Simulation summary

Sr2CoReO6 [P21/c, no. 14] by PBEsol (remark: not the ground state) => magnetic moment 2.0 μB/formula unit